Crystal  Space group  System  Theory  Remark  Result
SrPd2Si2  I4/mmm  neutral Sr vacancy (V_Sr), in the strontium-rich limit  DFT (r2SCAN)  -  unrelaxed formation energy 3.65 eV; change of net moment 0.0 μB
α-Zn2V2O7  C2/c  neutral O vacancy, site 8f at 0.22 0.42 0.11, O-rich  DFT (r2SCAN)  -  unrelaxed formation energy 5.24 eV; change of net moment 0.0 μB
TbAgAs2  Pnma  neutral Tb vacancy (V_Tb), in the terbium-rich limit  DFT (r2SCAN)  -  unrelaxed formation energy 5.81 eV; change of net moment without 4f moments 0.0 μB
Sr2GeO4 (strontium orthogermanate)  Pna21  neutral O vacancy (V_O), 4a position, fractional coordinates 0.14, 0.33, 0.61, oxygen-rich environment  DFT (r2SCAN)  -  unrelaxed formation energy 4.62 eV; change of net moment 0.0 μB
beta-Y5Mg24  -  neutral Mg vacancy (V_Mg), Wyckoff position 24g (0.14, 0.14, 0.47), Mg-rich limit  DFT (r2SCAN)  -  unrelaxed formation energy 1.28 eV
FeCo6Al5  Cmmm  neutral Al vacancy, site 4i at 0 0.33 0, Al-rich  DFT (r2SCAN)  ends as Co on Al's site beside a vacancy of Co  unrelaxed formation energy 4.20 eV; change of net moment 3.5 μB
D8m pentavanadium trisilicide  -  neutral Si vacancy (Vac_Si), 4a position, fractional coordinates 0, 0, 0.25, silicon-rich environment  DFT (r2SCAN)  -  unrelaxed formation energy 3.34 eV; change of net moment 0.0 μB
BaSrSi  Pnma  neutral Sr vacancy (V_Sr), in the strontium-rich limit  DFT (r2SCAN)  -  unrelaxed formation energy 2.70 eV
NiSbS (nickel antimony sulfide)  P213  neutral S vacancy (V_S), in the sulfur-rich limit  DFT (r2SCAN)  -  unrelaxed formation energy 2.47 eV; change of net moment 0.0 μB
SrCu2Sb2  P4/nmm  neutral Sr vacancy (V_Sr), in the strontium-rich limit  DFT (r2SCAN)  -  unrelaxed formation energy 3.55 eV; change of net moment 0.0 μB
Zn2Ge3O8  C2/m  neutral O vacancy (V_O), 4i, frac. coords. 0.1 0 0.37, μ_O at the O-rich limit  DFT (r2SCAN)  -  unrelaxed formation energy 5.00 eV; change of net moment 0.0 μB
ZnAl2S4 (zinc thioaluminate)  Fd-3m  neutral Al vacancy (V_Al), in the aluminum-rich limit  DFT (r2SCAN)  -  unrelaxed formation energy 7.31 eV; change of net moment 1 μB
La5Ru2  C2/c  neutral Ru vacancy, Ru-rich  DFT (r2SCAN)  -  unrelaxed formation energy 1.46 eV
wurtzite-stannite copper zinc silicon selenide  -  neutral Si vacancy (V_Si), in the silicon-rich limit  DFT (r2SCAN)  -  unrelaxed formation energy 3.42 eV
GaAl2P3  Cc  neutral Ga vacancy (V_Ga), in the gallium-rich limit  DFT (r2SCAN)  -  unrelaxed formation energy 4.98 eV; change of net moment 3 μB
C4H8N2O3  P21/c  neutral C vacancy (V_C), lattice site 4e, (x, y, z) = (0.26, 0.66, 0.47), at the C-rich chemical potential  r²SCAN+rVV10  -  unrelaxed formation energy 8.70 eV; change of net moment 0.0 μB
BiSb7Te12  C2/m  neutral Sb vacancy (V_Sb), 4i, frac. coords. 0.39 0 0.19, μ_Sb at the Sb-rich limit  r²SCAN+rVV10  -  unrelaxed formation energy 1.18 eV
ZnIn2SnP4  I-42m  neutral Zn vacancy (V_Zn), in the zinc-rich limit  DFT (r2SCAN)  -  unrelaxed formation energy 3.68 eV; change of net moment 0.0 μB
AgCd2AlSe4  I-42m  neutral Se vacancy (V_Se), in the selenium-rich limit  r²SCAN+rVV10  -  unrelaxed formation energy 4.15 eV; change of net moment 0.0 μB
MgB2C2  Cmce  neutral Mg vacancy (V_Mg), Wyckoff site 8f, x = 0, y = 0.22, z = 0.49, Mg-rich chemical potential  DFT (r2SCAN)  -  unrelaxed formation energy 3.40 eV; change of net moment 0.0 μB
Ba2MgB6O12  R-3  neutral B vacancy (V_B), in the boron-rich limit  DFT (r2SCAN)  -  unrelaxed formation energy 10.87 eV; change of net moment 1 μB
VSiP  C2/m  neutral P vacancy (Vac_P), in the phosphorus-rich limit  DFT (r2SCAN)  -  unrelaxed formation energy 1.85 eV; change of net moment 0.0 μB
Ba5Ta4O15  P-3m1  neutral Ta vacancy (V_Ta), Ta-rich chemical potential, lattice site 2c, frac. coords. [0, 0, 0.31]  DFT (r2SCAN)  -  unrelaxed formation energy 19.03 eV; change of net moment 1 μB
Ta2Co  I4/mcm  neutral Co vacancy (V_Co), in the cobalt-rich limit  DFT (r2SCAN)  -  unrelaxed formation energy 2.66 eV; change of net moment 0.0 μB
NbIr  P4/mmm  neutral Ir vacancy (V_Ir), in the iridium-rich limit  DFT (r2SCAN)  -  unrelaxed formation energy 3.45 eV; change of net moment 0.0 μB
Th8Tc3Te4S  R-3m  neutral S vacancy (V_S), in the sulfur-rich limit  r²SCAN+rVV10  -  unrelaxed formation energy 4.71 eV; change of net moment 0.0 μB
L12 NbRu3  Pm-3m  neutral Ru vacancy, Ru-rich  DFT (r2SCAN)  -  unrelaxed formation energy 2.42 eV; change of net moment 0.0 μB
orthorhombic strontium bismuth tantalate  Cmc21  neutral Bi vacancy (V_Bi), in the bismuth-rich limit  DFT (r2SCAN)  -  unrelaxed formation energy 9.09 eV; change of net moment 1 μB
Y2MoTe3O12  Pnma  neutral Te vacancy (V_Te), lattice site 8d, (x, y, z) = (0.17, 0.59, 0.73), μ_Te at the Te-rich limit  r²SCAN+rVV10  -  unrelaxed formation energy 9.80 eV; change of net moment 2 μB
rutile zinc fluoride  P42/mnm  neutral Zn vacancy (V_Zn), in the zinc-rich limit  DFT (r2SCAN)  -  unrelaxed formation energy 9.70 eV; change of net moment 2 μB
A-type dysprosium oxide  -  neutral O vacancy (V_O), 1a position, fractional coordinates 0, 0, 0, oxygen-rich environment  DFT (r2SCAN)  -  unrelaxed formation energy 6.87 eV; change of net moment without 4f moments 0.0 μB
Pr3WO6(BO3)  P63  neutral B vacancy (V_B), in the boron-rich limit  DFT (r2SCAN)  -  unrelaxed formation energy 10.64 eV; change of net moment without 4f moments 1 μB